Computed values

[r2SCAN+rVV10] monoclinic C12H13Cl3O in P21: C 2p PDOS per atom integrated over occupied states = 2.8, mean energy of the filled carbon 2p states measured from the valence band edge = -4.26 eV, H 1s PDOS per atom integrated over occupied states = 0.7, mean energy of the filled hydrogen 1s states measured from the valence band edge = -4.73 eV, O 2p PDOS per atom integrated over occupied states = 4.6, mean energy of the filled oxygen 2p states measured from the valence band edge = -2.96 eV
[DFT-r2SCAN] Ti4Cu3Ga2 in C2/m: Ga 4p PDOS per atom integrated over occupied states = 2.9, normalized first moment of the occupied Ga 4p projected density of states about EF = -2.93 eV
[DFT-HSE06] tetragonal ScInN2 in P-4m2: computed minimum direct energy gap = 2.924 eV
[DFT-r2SCAN] monoclinic Ba3AgSn3 in C2/m: mean Ba Bader volume = 31.5 Å3, mean Ag Bader volume = 30.3 Å3, mean Sn Bader volume = 43.5 Å3
[DFT-r2SCAN] trigonal BaTbNpO6 in P-31c (remark: 4f levels left out): E_hull = 96 meV per atom, density ρ = 6.53 g/cm³
[r2SCAN+rVV10] orthorhombic SnAtBr in Pnma: formation energy from the elements = -0.60 eV/atom
[DFT-r2SCAN] YMnInS3 in Pnma: mean Y Bader volume = 14.9 Å3, mean Mn Bader volume = 12.5 Å3, mean In Bader volume = 25.6 Å3, mean S Bader volume = 27.7 Å3
[MACE-MPA-0 (machine-learned potential)] orthorhombic Sc4SbTe3 in Pmmm: energy per atom referenced to the I4/mmm atomic arrangement = -1.748 meV per atom
[DFT-PBEsol] trigonal Hf6N6TeS2 in P-31m: lowest q = 0 optical phonon frequency ν_opt (minus sign if imaginary) = 49.88 cm-1
[r2SCAN+U] rhombohedral La2MgMnO6 in R-3: electric field gradient Vzz at O = 5.02 ×10²¹ V/m², quadrupole asymmetry parameter for oxygen = 0.29, unsigned quadrupole coupling constant (QCC) of O = 3.11 MHz, max. NQR freq. (O) = 0.917 MHz
[r2SCAN+rVV10] Sr2IrAl in R3m: imaginary part of the interband dielectric function at 3 eV = 6.5, imaginary part of the interband dielectric function at 5 eV = 2.2
[PBEsol+DMFT] monoclinic NiNbO4 (001) surface in C2/m, thickness t = 12.2 Å: largest paramagnetic-state d-shell local moment at long times = 1.335 μB, instantaneous d-shell moment (maximum over sites) = 1.592 μB
[HSE06+D3(BJ)] C3H6N8 in P-1, at 1 GPa: computed minimum direct energy gap = 5.282 eV
[DFT-r2SCAN] rhombohedral Y3Ag2Al7 in R-3m: mean Y Bader volume = 17.0 Å3, mean Ag Bader volume = 24.9 Å3, mean Al Bader volume = 18.8 Å3
[DFT-r2SCAN] monoclinic Li2LaYSe4 in P2/m: E_hull = 26 meV per atom, cohesive energy = 4.62 eV/atom, density ρ = 4.69 g/cm³
[r2SCAN+rVV10] C13H19NO5 in P21: E_hull = 239 meV per atom, cohesive energy = 4.58 eV/atom, density ρ = 1.40 g/cm³
[HSE06 + spin-orbit coupling] Cs2TeI6 in Fm-3m: thermoelectric power of the undoped crystal at 900 K = -688 μV K⁻¹
[r2SCAN+rVV10] Rh(001) on YF3(111) (β-YF3 structure) (remark: this method failed a lab check: a work of adhesion's change between two substrates): work of separation = 0.72 J/m², work of adhesion (capped at twice the metal surface energy) = 0.72 J/m², Young–Dupré contact angle = 140 degrees
[r2SCAN+rVV10] triclinic C14H18N4O4S2 in P-1: elastic constant C44 = 6.1 GPa, elastic constant C55 = 7.3 GPa, elastic constant C66 = 6.8 GPa, elastic constant C14 = 0.2 GPa, elastic constant C15 = -5.2 GPa, elastic constant C16 = 1.2 GPa
[DFT-r2SCAN] orthorhombic TiPt2Ga2 in Pmmn: reflectance at 450 nm = 50 %, reflectance at 550 nm = 55 %, reflectance at 633 nm = 50 %, reflectance at 650 nm = 51 %
[DFT-r2SCAN] tetragonal LaIr2GeAs in P4/nmm: reflectance at 450 nm = 45 %, reflectance at 550 nm = 42 %, reflectance at 633 nm = 45 %, reflectance at 650 nm = 45 %
[r2SCAN+SOC] cubic MoO2 (311) surface in Fm-3m, thickness t = 8.9 Å (remark: doubtful: it includes the strain energy of another functional's geometry): specific surface energy = 2.15 J/m²
[DFT-r2SCAN] Y2TiPt3Al4 in P-4m2: bare Drude plasma energy = 3.98 eV, smallest eigenvalue of the unscreened plasma frequency tensor = 2.83 eV, lowest bulk plasmon energy = 15.38 eV, Q_LSP (−ε′/ε″) at 633 nm = 0.32, opaque-surface solar absorptance α_sol = 39 %, visible light transmission (VLT) through a 10 nm film = 31 %
[DFT-r2SCAN] Ba2SrAu in Pnna: E_hull = 5 meV per atom, cohesive energy = 2.76 eV/atom, density ρ = 4.50 g/cm³, DFT+SOC formation energy = -0.438 eV/atom
[DFT-r2SCAN] hexagonal GaP in P63mc: magnetization M = 0.00 μB per atom
[r2SCAN+rVV10 and r2SCAN] rhombohedral Bi3InSe6 in R3m: square of the largest thickness-shear coupling factor k = 19.7 %, thin-film piezo coefficient e31f (max.) = 2.24 C/m², (e31,f²/ε)_max = 8.1 GPa
[DFT-r2SCAN] BaRhTeO6 in P312: shear modulus G = 39.1 GPa, E = 104 GPa, Poisson's ratio (μ) = 0.32, density ρ = 5.58 g/cm³, K = 91.9 GPa, universal anisotropy index (5G_V/GR + KV/KR − 6) = 1.1
[HSE12s] orthorhombic TiRh2 (001) surface in Pnma, thickness t = 15.6 Å (remark: doubtful: it includes the strain energy of another functional's geometry): specific surface energy = 2.42 J/m²
[DFT-HSE06] Nb8O3(PO4)(P2O7)7 in P1: computed bandgap energy = 1.26 eV
[DFT-r2SCAN] tetragonal LaGaO3 in I4/mcm: shortest Ga–O bond length = 1.96 Å, shortest La–O bond length = 2.50 Å
[DFT-r2SCAN] Fe2Pt in P63/mmc: reflectance at 450 nm = 56 %, reflectance at 550 nm = 56 %, reflectance at 633 nm = 56 %, reflectance at 650 nm = 57 %
[DFT-r2SCAN] kasolite (PbUSiO6·H2O): mean net atomic charge of Pb from Bader analysis = 1.51 e, mean net atomic charge of U from Bader analysis = 3.08 e, mean net atomic charge of H from Bader analysis = 0.62 e, mean net atomic charge of Si from Bader analysis = 3.31 e, mean net atomic charge of O from Bader analysis = -1.31 e